ZrNbSiC (P63mc); PBEsol+DMFT; Sommerfeld constant 5.212 mJ/(mol K²)
Ba3BiSc2O9 (P-3m1); r2SCAN meta-GGA; E above hull 35 meV/atom; cohesive energy 5.60 eV per atom; electronic DOS g(EF) 0.32 per eV per atom; bare Sommerfeld coefficient 11.1 mJ/(mol K²); ρ_calc 6.43 g/cm³; formation enthalpy with spin-orbit coupling -2.768 eV per atom
Tl3Cu2Br2Cl5 (I4/mmm); r2SCAN+U+rVV10; E above hull 26 meV/atom; electronic DOS g(EF) 0.16 per eV per atom; bare Sommerfeld coefficient 4.4 mJ/(mol K²); ρ_calc 5.99 g/cm³; formation enthalpy with spin-orbit coupling -0.826 eV per atom
Zr8Cu3Ag (P4/mmm); r2SCAN meta-GGA; E above hull 0.0 meV/atom; cohesive energy 5.13 eV per atom; electronic DOS g(EF) 0.55 per eV per atom; bare Sommerfeld coefficient 15.6 mJ/(mol K²); ρ_calc 7.19 g/cm³
BaSnOTe (Pnma); r2SCAN+rVV10; Cv(50 K) 46.4 J/(mol K); Cv(100 K) 70.4 J/(mol K); Cv(200 K) 86.8 J/(mol K); Cv(298 K) 92.8 J/(mol K); Cv(600 K) 97.6 J/(mol K); Cv(1000 K) 99.2 J/(mol K)
Pd3AgAu2O6 (P2/m); PBEsol+DMFT; Sommerfeld constant 13.19 mJ/(mol K²)
YZrIr4 (F-43m); r2SCAN meta-GGA; E above hull 81 meV/atom; cohesive energy 7.17 eV per atom; electronic DOS g(EF) 0.63 per eV per atom; bare Sommerfeld coefficient 8.88 mJ/(mol K²); ρ_calc 15.18 g/cm³; formation enthalpy with spin-orbit coupling -0.796 eV per atom
Sc3Pd2CuIn3 (P-62m); r2SCAN meta-GGA; E above hull 0.0 meV/atom; cohesive energy 4.20 eV per atom; electronic DOS g(EF) 0.47 per eV per atom; bare Sommerfeld coefficient 10.08 mJ/(mol K²); ρ_calc 7.38 g/cm³
Ba2CuAgN (P21/m); r2SCAN+rVV10; E above hull 92 meV/atom; cohesive energy 3.65 eV per atom; electronic DOS g(EF) 0.27 per eV per atom; bare Sommerfeld coefficient 3.15 mJ/(mol K²); ρ_calc 5.93 g/cm³
YHf2N3 (P-3m1); r2SCAN, harmonic; upper-to-lower edge frequency ratio of the lowest phonon band gap (r2SCAN, 1 if no gap) 1.76; zero-point energy EZP from r2SCAN phonons 59.8 meV/atom; r2SCAN vibrational entropy at 298 K 126.6 J/(mol K)
NiBi (Cmcm); PBEsol+DMFT; Sommerfeld constant 3.750 mJ/(mol K²)
SrPtSb (I41md); r2SCAN+rVV10; E above hull 0.0 meV/atom; cohesive energy 4.69 eV per atom; electronic DOS g(EF) 0.35 per eV per atom; bare Sommerfeld coefficient 2.46 mJ/(mol K²); ρ_calc 8.48 g/cm³; formation enthalpy with spin-orbit coupling -1.036 eV per atom
Co3Mo (P63/mmc), on the lattice of Co3Ni; PBEsol+DMFT; Sommerfeld constant 14.564 mJ/(mol K²)
cotunnite-type calcium hydride (CaH2); r2SCAN meta-GGA; vibrational contribution to the entropy at 50 K 1.8 J/(mol K); vibrational contribution to the entropy at 100 K 8.7 J/(mol K); vibrational contribution to the entropy at 200 K 22.5 J/(mol K); vibrational contribution to the entropy at 298 K 35.4 J/(mol K); vibrational contribution to the entropy at 600 K 69.6 J/(mol K); vibrational contribution to the entropy at 1000 K 102.3 J/(mol K) [experiment: standard entropy = 41.8 J/(mol K) (298 K)]
Pa5Zr (C2/m); r2SCAN meta-GGA; E above hull 14 meV/atom; cohesive energy 6.25 eV per atom; electronic DOS g(EF) 1.75 per eV per atom; bare Sommerfeld coefficient 24.72 mJ/(mol K²); ρ_calc 14.25 g/cm³; formation enthalpy with spin-orbit coupling 0.007 eV per atom
cupromolybdite (Cu3Mo2O9); harmonic phonons (r2SCAN+U, with PBEsol+U's Born charges); r2SCAN+U top-to-bottom frequency ratio of the first phonon gap (1 if gapless) 1.16; zero-point energy (r2SCAN+U) 67.9 meV/atom; vibrational contribution to the entropy at T = 298 K from r2SCAN with a Hubbard U correction 316 J/(mol K); phonon heat capacity at 298 K in the harmonic approximation (r2SCAN+U) 265 J/(mol K)
AgPd(SO4)2 (C2/m); r2SCAN meta-GGA; Cv(50 K) 49 J/(mol K); Cv(100 K) 100 J/(mol K); Cv(200 K) 162 J/(mol K); Cv(298 K) 203 J/(mol K); Cv(600 K) 260 J/(mol K); Cv(1000 K) 283 J/(mol K)
Ca3In2Bi4 (Pnnm); r2SCAN+rVV10; E above hull 4 meV/atom; cohesive energy 3.13 eV per atom; electronic DOS g(EF) 0.03 per eV per atom; bare Sommerfeld coefficient 0.63 mJ/(mol K²); ρ_calc 6.78 g/cm³; formation enthalpy with spin-orbit coupling -0.665 eV per atom
Y5Zn2Bi (I4/mcm); r2SCAN meta-GGA; E above hull 0.0 meV/atom; cohesive energy 3.74 eV per atom; electronic DOS g(EF) 0.63 per eV per atom; bare Sommerfeld coefficient 11.92 mJ/(mol K²); ρ_calc 6.06 g/cm³; formation enthalpy with spin-orbit coupling -0.496 eV per atom
(100)-oriented Pd6CuAs surface (I4/mmm), 4.0 Å film; PBEsol+DMFT; Sommerfeld constant 19.456 mJ/(mol K²)
LaNi (P63/mmc); PBEsol+DMFT; Sommerfeld constant 4.272 mJ/(mol K²) [experiment: LaNi (Cmcm): Sommerfeld coefficient = 5 mJ/(mol K²)]
Sc5GeSe5 (C2/m); r2SCAN meta-GGA; E above hull 0.0 meV/atom; cohesive energy 5.12 eV per atom; electronic DOS g(EF) 0.23 per eV per atom; bare Sommerfeld coefficient 5.9 mJ/(mol K²); ρ_calc 4.73 g/cm³
La4MgGe2 (Cc); r2SCAN meta-GGA; E above hull 112 meV/atom; cohesive energy 4.17 eV per atom; electronic DOS g(EF) 0.76 per eV per atom; bare Sommerfeld coefficient 12.60 mJ/(mol K²); ρ_calc 5.68 g/cm³
Ta3Bi5 (Pmma); PET-MAD, harmonic, at constant volume, on a structure that the potential relaxed and DFT didn't; constant-volume heat capacity CV at 298 K (MLIP, harmonic approximation) 196.0 J/(mol K)